trigonal CeZnGeH in P3m1 was studied in r²SCAN, where its V/N equals 17.0 Å^3/atom.